DFT results

At the DFT-PBEsol level, orthorhombic Ta2WB4 (space group No. 71) shows a compression modulus of 320 GPa.

According to DFT (r2SCAN), BaCaCuF6 (space group Imma) has a heat of formation of -3.4 eV/atom.

According to HSEsol, tetragonal PdAu4Ag4 (001) (space group No. 139) (8.0 Å film) has an electron work function of 4.7 eV.

According to r2SCAN with hybrid band edges, amorphous Zr0.9La0.1O1.19N0.51 on GaN (remark: a learned potential made the glass; this method failed a lab check: barrier for electrons) has a CBO (Zr0.9La0.1O1.19N0.51 relative to GaN) of 0.792 eV.

According to DFT (r2SCAN), rhombohedral Sr3GeN3 (space group No. 148) has a compression modulus of 70 GPa.

According to r2SCAN+D3(BJ), a sheet of triclinic ReSTe (space group No. 2) (3 layers) has an energy of cleavage of 0.5 J/m2.

According to r2SCAN+rVV10, orthorhombic HfGeSe3 (space group No. 62) has a heat of formation of -1.0 eV/atom.

According to r2SCAN + spin-orbit coupling, holes in stillwellite-type strontium boroarsenate has a Seebeck coefficient S at T = 600 K and doping concentration 1e+18 cm⁻³ of 729 uV/K, a Seebeck coefficient S at T = 600 K and doping concentration 1e+19 cm⁻³ of 530 uV/K, a Seebeck coefficient S at T = 600 K and doping concentration 1e+20 cm⁻³ of 331 uV/K and a Seebeck coefficient S at T = 600 K and doping concentration 1e+21 cm⁻³ of 122 uV/K.

According to DFT (r2SCAN), Zr2PtIn (space group P4/mmm) has a Zr 4d partial density of states at the Fermi level per eV per Zr atom of 0.96, a Pt 5d partial density of states at the Fermi level per eV per Pt atom of 0.38, an In 5s partial density of states at the Fermi level per eV per In atom of 0.016 and an In 5p partial density of states at the Fermi level per eV per In atom of 0.20.

According to r2SCAN+rVV10, trigonal ZrTeSe (space group No. 156) has a heat of formation of -1.3 eV/atom.

At the HSE06 + spin-orbit coupling level, electrons in Cu4HfS4 (space group I-42m) shows a peak thermoelectric power factor per relaxation time at 300 K of 8.6 ×10¹⁰ W/(m K² s), a peak thermoelectric power factor per relaxation time at 600 K of 23 ×10¹⁰ W/(m K² s) and a peak thermoelectric power factor per relaxation time at 900 K of 42 ×10¹⁰ W/(m K² s).

According to hybrid DFT (HSE06), Pd2AlGaTe8 (space group P-1) (remark: doubtful: it includes the strain energy of another functional's geometry) has a heat of formation of -0.3 eV/atom.

According to r2SCAN+U, tetragonal NdMnO4 (space group No. 141) has an atomic volume of 14 Å3/atom.

According to DFT-PBEsol, a neutral Ti monovacancy (V_Ti) in tetragonal Ti2CrCo (space group No. 123) (32-atom cell, from the pure elements) has a formation energy of 4.0 eV.

According to r2SCAN+rVV10, monoclinic Mg3Te2Se (space group No. 9) (at 300 K) has a frequency below which phonons contribute 50% of κL in 100 nm grains of 48 cm^-1 and a frequency below which phonons contribute 90% of κL in 100 nm grains of 91 cm^-1.

At the r2SCAN with the coupling to phonons level, orthorhombic NaC6 (space group No. 47) (spin-orbit: if heavy) shows a γ (r2SCAN, with SOC correction if any) of 8.34 mJ/(mol K²).

At the PET-OMAD-S (machine-learned potential) level, ZrPt2In (space group Pm-3m) shows a polycrystalline transverse sound velocity of 1.504 km s⁻¹ and a Debye temperature ΘD from the average sound velocity of 192.8 K.

According to HSE06 + spin-orbit coupling, electrons in rock-salt rubidium bromide (space group No. 225) has a Seebeck coefficient S at T = 600 K and doping concentration 1e+18 cm⁻³ of -458 uV/K, a Seebeck coefficient S at T = 600 K and doping concentration 1e+19 cm⁻³ of -263 uV/K and a Seebeck coefficient S at T = 600 K and doping concentration 1e+20 cm⁻³ of -100 uV/K.

According to r2SCAN+rVV10, monoclinic C10H20Cl2N2O2Si2 (space group No. 14) has a me* (DOS) of 15 m0, a 300 K effective density of conduction-band states NC of 1.4e+21 per cm³, an energy difference between the first and second conduction bands of 0.00 eV, an effective mass (holes) of 3.9 m0, an effective hole mass for density of states calculations of 4.7 m0 and a NV (300 K) of 2.6e+20 per cm³.

At the r2SCAN+U level, CuSO4·3H2O (space group Cc) shows a magnetic moment on the copper atom of 0.77 μ_B.

At the DFT (r2SCAN) level, triclinic BaSrAmSbO6 (space group No. 2) shows an effective mass of electrons at an angle of 11° to the crystallographic b axis of 5.2 m0, an electron effective mass at 11° from the normal to the ab plane of 10 m0 and an electron mass 2° off the a-axis of 14 m0.

At the r2SCAN+rVV10 level, hexagonal Y6NiTe2 (space group No. 189) (remark: metallic, and in good metals electrons carry most of the heat) shows a Pugh's ductility index (B/G) of 1.68, a longitudinal sound velocity of 4.39 km s⁻¹, a sound velocity vT (shear mode) of 2.53 km s⁻¹, an average sound velocity of 2.81 km s⁻¹, a Debye temperature TD of 281 K and a κ_min of 0.59 W m-1 K-1.

According to DFT (r2SCAN), Zn2Pt2O7 (space group Fd-3m) has an atomic volume of 11 Å3/atom.

At the DFT (r2SCAN) level, Ag5ZnGa8 (space group I-4) shows a reflectance at a wavelength of 450 nm of 78 %, a reflectance at a wavelength of 550 nm of 80 %, a reflectance at a wavelength of 633 nm of 80 % and a reflectance at a wavelength of 650 nm of 81 %.

According to DFT-PBEsol, tetragonal NbVCu2Ge4 (space group No. 99) has an atomic volume of 14 Å3/atom.

According to DFT (r2SCAN), tetragonal Zr10WSb5 (space group No. 97) has a bare conduction-electron plasma energy Ep of 2.28 eV, an unscreened plasma energy (minimum over polarisation directions) of 1.51 eV, a ħω of the lowest plasmon of 17.57 eV, a solar absorptance at zero transmittance of 45 %, a T_lum (film thickness 10 nm) of 26 % and a width of the energy range where the principal components of Re ε differ in sign of 0.00 eV.

According to r2SCAN+rVV10, monoclinic SnSiO3 (010) (space group No. 13) has a surface energy of 0.8 J/m2.

At the DFT (r2SCAN) level, tetragonal BaIr4In6 (space group No. 121) shows a bare conduction-electron plasma energy Ep of 2.18 eV, an unscreened plasma energy (minimum over polarisation directions) of 2.07 eV, a ħω of the lowest plasmon of 11.97 eV, a solar absorptance at zero transmittance of 50 %, a T_lum (film thickness 10 nm) of 34 % and a width of the energy range where the principal components of Re ε differ in sign of 0.00 eV.

According to r2SCAN+U, (VO)2P2O7 (space group Pbcn) has a Pugh's ductility index (B/G) of 1.11, a longitudinal sound velocity of 6.84 km s⁻¹, a sound velocity vT (shear mode) of 4.37 km s⁻¹, an average sound velocity of 4.80 km s⁻¹, a Debye temperature TD of 634 K and a κ_min of 1.7 W m-1 K-1.

At the r2SCAN+rVV10 level, rhombohedral InSn4Te5 (space group No. 166) shows a width of the energy range where the principal components of Re ε differ in sign of 0.00 eV and an avg. Im ε_inter for λ from 800 to 2500 nm of 31.

At the DFT (r2SCAN) level, the (110) surface of Fr2NaInF6 (space group Fm-3m) (12.7 Å film) shows a surface electron affinity χ of 2.3 eV.

At the DFT (r2SCAN) level, tetragonal SrAl2Te4 (space group No. 97) (on the lattice of CaAl2Te4) shows an average nearest-neighbor distance of 2.742 Å and a Sr-site bond length averaged over the 8 nearest neighbours of 3.457 Å.